DFT results

formula & symmetry & system & functional & remark & result \\
\hline
CaZn2 & Imma & - & DFT (r2SCAN) & metallic, and in good metals electrons carry most of the heat & electronic contribution to the thermal conductivity at room temperature (Wiedemann–Franz law) 34 W/m·K; B/G 1.86; v$_{l}$ 4.34 km/s; shear sound velocity 2.43 km/s; mean sound velocity v$_{m}$ 2.70 km/s; θ$_{D}$ 293 K; minimum lattice thermal conductivity 0.68 W/m·K \\
YZn3Si & I4mm & - & DFT (r2SCAN) & metallic, and in good metals electrons carry most of the heat & electronic contribution to the thermal conductivity at room temperature (Wiedemann–Franz law) 51 W/m·K; B/G 1.43; v$_{l}$ 5.48 km/s; shear sound velocity 3.30 km/s; mean sound velocity v$_{m}$ 3.65 km/s; θ$_{D}$ 421 K; minimum lattice thermal conductivity 1.0 W/m·K \\
V$_{3}$B$_{2}$ & P4/mbm & at 300 K & DFT (r2SCAN) & metallic, and in good metals electrons carry most of the heat; the lattice part leaves out scattering by electrons, so may be too high & electronic contribution to the thermal conductivity at room temperature (Wiedemann–Franz law) 75 W/m·K; κ$_{L}$ 120 W/m·K; k$_{L}$ (no isotope scattering) 120 W/m·K; lattice thermal conductivity κ$_{L}$ for 100 nm grains 41 W/m·K; lattice component of thermal diffusivity 40 mm²/s; isochoric heat capacity per unit volume 3.03 MJ/(m³ K); anharmonic linewidth/frequency (heat-capacity-weighted, %) 0.21 \\
m-Ni$_{4}$B$_{3}$ & - & at 300 K & DFT (r2SCAN) & metallic, and in good metals electrons carry most of the heat; the lattice part leaves out scattering by electrons, so may be too high & Wiedemann–Franz estimate of the electron thermal conductivity in PBEsol at room temperature 22 W/m·K; κ$_{L}$ 6.6 W/m·K; k$_{L}$ (no isotope scattering) 6.8 W/m·K; lattice thermal conductivity κ$_{L}$ for 100 nm grains 4.9 W/m·K; lattice component of thermal diffusivity 1.7 mm²/s; isochoric heat capacity per unit volume 3.85 MJ/(m³ K); anharmonic linewidth/frequency (heat-capacity-weighted, %) 1.6 \\
CaPtZnAl$_{2}$ & I4mm & - & DFT (r2SCAN) & metallic, and in good metals electrons carry most of the heat & electronic contribution to the thermal conductivity at room temperature (Wiedemann–Franz law) 51 W/m·K; B/G 2.54; v$_{l}$ 4.51 km/s; shear sound velocity 2.29 km/s; mean sound velocity v$_{m}$ 2.57 km/s; θ$_{D}$ 286 K; minimum lattice thermal conductivity 0.71 W/m·K \\
TaIr$_{3}$ & P6$_{3}$/mmc & - & DFT (r2SCAN) & metallic, and in good metals electrons carry most of the heat & electronic contribution to the thermal conductivity at room temperature (Wiedemann–Franz law) 78 W/m·K; B/G 1.70; v$_{l}$ 5.43 km/s; shear sound velocity 3.12 km/s; mean sound velocity v$_{m}$ 3.46 km/s; θ$_{D}$ 420 K; minimum lattice thermal conductivity 1.1 W/m·K \\
Ca$_{2}$Pd$_{2}$Cd & Immm & - & DFT (r2SCAN) & metallic, and in good metals electrons carry most of the heat & electronic contribution to the thermal conductivity at room temperature (Wiedemann–Franz law) 88 W/m·K; B/G 2.64; v$_{l}$ 4.06 km/s; shear sound velocity 2.04 km/s; mean sound velocity v$_{m}$ 2.28 km/s; θ$_{D}$ 240 K; minimum lattice thermal conductivity 0.57 W/m·K \\
TaNi$_{2}$Al$_{3}$ & P4/mmm & - & DFT (r2SCAN) & metallic, and in good metals electrons carry most of the heat & electronic contribution to the thermal conductivity at room temperature (Wiedemann–Franz law) 54 W/m·K; B/G 1.92; v$_{l}$ 6.12 km/s; shear sound velocity 3.39 km/s; mean sound velocity v$_{m}$ 3.78 km/s; θ$_{D}$ 475 K; minimum lattice thermal conductivity 1.3 W/m·K \\
V2GeC & R3m & - & DFT (r2SCAN) & metallic, and in good metals electrons carry most of the heat & electronic contribution to the thermal conductivity at room temperature (Wiedemann–Franz law) 27 W/m·K; B/G 1.81; v$_{l}$ 7.26 km/s; shear sound velocity 4.09 km/s; mean sound velocity v$_{m}$ 4.55 km/s; θ$_{D}$ 597 K; minimum lattice thermal conductivity 1.7 W/m·K \\
Hf4AuGaN2 & P-6m2 & - & DFT (r2SCAN) & metallic, and in good metals electrons carry most of the heat & electronic contribution to the thermal conductivity at room temperature (Wiedemann–Franz law) 24 W/m·K; B/G 1.78; v$_{l}$ 4.84 km/s; shear sound velocity 2.75 km/s; mean sound velocity v$_{m}$ 3.05 km/s; θ$_{D}$ 364 K; minimum lattice thermal conductivity 0.92 W/m·K \\
La$_{2}$Ag$_{3}$Zn & Cm & - & DFT (r2SCAN) & metallic, and in good metals electrons carry most of the heat & electronic contribution to the thermal conductivity at room temperature (Wiedemann–Franz law) 13 W/m·K; B/G 3.43; v$_{l}$ 3.24 km/s; shear sound velocity 1.48 km/s; mean sound velocity v$_{m}$ 1.67 km/s; θ$_{D}$ 173 K; minimum lattice thermal conductivity 0.42 W/m·K \\
Sc$_{2}$NiAl$_{8}$ & P4/mmm & - & DFT (r2SCAN) & metallic, and in good metals electrons carry most of the heat & electronic contribution to the thermal conductivity at room temperature (Wiedemann–Franz law) 75 W/m·K; B/G 1.30; v$_{l}$ 7.82 km/s; shear sound velocity 4.82 km/s; mean sound velocity v$_{m}$ 5.32 km/s; θ$_{D}$ 623 K; minimum lattice thermal conductivity 1.5 W/m·K \\
Hf3SnC & Cmcm & - & DFT (r2SCAN) & metallic, and in good metals electrons carry most of the heat & electronic contribution to the thermal conductivity at room temperature (Wiedemann–Franz law) 26 W/m·K; B/G 1.74; v$_{l}$ 4.58 km/s; shear sound velocity 2.61 km/s; mean sound velocity v$_{m}$ 2.90 km/s; θ$_{D}$ 329 K; minimum lattice thermal conductivity 0.79 W/m·K \\
Zr$_{5}$O$_{2}$N$_{5}$ & C2/m & - & DFT (r2SCAN) & metallic, and in good metals electrons carry most of the heat & electronic contribution to the thermal conductivity at room temperature (Wiedemann–Franz law) 13 W/m·K; B/G 1.87; v$_{l}$ 7.97 km/s; shear sound velocity 4.45 km/s; mean sound velocity v$_{m}$ 4.96 km/s; θ$_{D}$ 645 K; minimum lattice thermal conductivity 1.8 W/m·K \\
PdAg & P-6m2 & - & DFT (r2SCAN) & metallic, and in good metals electrons carry most of the heat & electronic contribution to the thermal conductivity at room temperature (Wiedemann–Franz law) 210 W/m·K; B/G 3.10; v$_{l}$ 4.27 km/s; shear sound velocity 2.03 km/s; mean sound velocity v$_{m}$ 2.28 km/s; θ$_{D}$ 269 K; minimum lattice thermal conductivity 0.73 W/m·K \\
IrAl$_{6}$Si$_{2}$ & P-62m & - & DFT (r2SCAN) & metallic, and in good metals electrons carry most of the heat & electronic contribution to the thermal conductivity at room temperature (Wiedemann–Franz law) 53 W/m·K; B/G 1.65; v$_{l}$ 6.45 km/s; shear sound velocity 3.74 km/s; mean sound velocity v$_{m}$ 4.15 km/s; θ$_{D}$ 490 K; minimum lattice thermal conductivity 1.2 W/m·K \\